First-principles data

MnCoRhGe (F-43m, No. 216) by r2SCAN meta-GGA => energy above hull 11 meV/atom, cohesive energy 4.74 eV/atom, states at Fermi level 0.27 per eV per atom, unenhanced Sommerfeld coefficient 2.52 mJ/(mol K²), density 9.39 g/cm³
CaCu3Ga2 (Cmcm) by r2SCAN meta-GGA => energy above hull 45 meV/atom, cohesive energy 3.50 eV/atom, states at Fermi level 0.34 per eV per atom, unenhanced Sommerfeld coefficient 4.86 mJ/(mol K²), density 6.15 g/cm³
CuSbTe (C2/m, No. 12) by r²SCAN+rVV10 => energy above hull 100 meV/atom, cohesive energy 3.12 eV/atom, states at Fermi level 0.09 per eV per atom, unenhanced Sommerfeld coefficient 0.66 mJ/(mol K²), density 6.21 g/cm³, formation energy with spin-orbit coupling 0.032 eV/atom
Pt₂NiAl (Cmmm, No. 65) by r2SCAN meta-GGA => energy above hull 45 meV/atom, cohesive energy 5.57 eV/atom, states at Fermi level 0.56 per eV per atom, unenhanced Sommerfeld coefficient 5.32 mJ/(mol K²), density 14.55 g/cm³, formation energy with spin-orbit coupling -0.646 eV/atom
Ba₃Mg₂P₄ (C2/m, No. 12) by r²SCAN+rVV10 => energy above hull 7 meV/atom, cohesive energy 3.90 eV/atom, states at Fermi level 0.017 per eV per atom, unenhanced Sommerfeld coefficient 0.36 mJ/(mol K²), density 3.97 g/cm³
La₂GaSi (P2₁/m, No. 11) by r2SCAN meta-GGA => energy above hull 0.0 meV/atom, cohesive energy 4.62 eV/atom, states at Fermi level 0.40 per eV per atom, unenhanced Sommerfeld coefficient 3.80 mJ/(mol K²), density 5.76 g/cm³
CaLa₃Bi₂ (P-4m2, No. 115) by r²SCAN+rVV10 => energy above hull 83 meV/atom, cohesive energy 4.18 eV/atom, states at Fermi level 0.52 per eV per atom, unenhanced Sommerfeld coefficient 7.38 mJ/(mol K²), density 7.10 g/cm³, formation energy with spin-orbit coupling -0.831 eV/atom
Fe₃Mo₅N₈ (C2/m, No. 12) by r2SCAN meta-GGA => energy above hull 27 meV/atom, cohesive energy 5.46 eV/atom, states at Fermi level 0.20 per eV per atom, unenhanced Sommerfeld coefficient 7.5 mJ/(mol K²), density 8.04 g/cm³